CoWTa2 in Fm-3m was studied in mBEEF (remark: another spin order may be lower), where its magnetic moment equals 1.21 μB/formula unit. Within revPBE0, Ni2Ge3O8 in C2/m (remark: other calculations of this phase find no net moment) is found to have a magnetic moment of 4.00 μB/formula unit. Within r2SCAN meta-GGA, CdPt2Ca5 in I4/mcm is found to have a magnetic moment of 0.00 μB/formula unit. Within DFT (PBE), YRbCs2F6 in Fm-3m is found to have a magnetic moment of 0.00 μB/formula unit. Within r2SCAN meta-GGA, Al2ZnNi in Fm-3m is found to have a magnetic moment of 0.00 μB/formula unit. Within r²SCAN+D4, C6H8Cl6Cu2N4 in P-1 (remark: not the ground state) is found to have a magnetic moment of 2.00 μB/formula unit. Within r2SCAN meta-GGA, AlIn3Te6 in Pm is found to have a magnetic moment of 0.00 μB/formula unit. Within r2SCAN meta-GGA, In2Sc6N in Fm-3m is found to have a magnetic moment of 2.14 μB/formula unit. Al2Zn2FeMn3 in Fmmm was studied in AM05 (remark: another spin order may be lower), where its magnetic moment equals 9.70 μB/formula unit. Ag2Ti in I4/mmm was studied in OFR2 (remark: another spin order may be lower), where its magnetic moment equals 0.64 μB/formula unit. Pd2AuNi3Cr2 in Fmmm was studied in DFT (PBEsol) (remark: another spin order may be lower), where its magnetic moment equals 5.37 μB/formula unit. Within HSE06 hybrid DFT, MgLi2Ge in P63mc is found to have a magnetic moment of 0.00 μB/formula unit. Within r²SCAN+rVV10, FeNiCuKrS4 in P-3 is found to have a magnetic moment of 2.22 μB/formula unit. Cs2KMoBr4Cl2 in I4/mmm was studied in DFT (PBEsol) (remark: another spin order may be lower), where its magnetic moment equals 3.0 μB/formula unit. WTlF7 in P3 was studied in r2SCAN meta-GGA, where its magnetic moment equals 0.00 μB/formula unit. Within r2SCAN meta-GGA, Ta11BiLi60O60 in C2/m is found to have a magnetic moment of 0.00 μB/formula unit.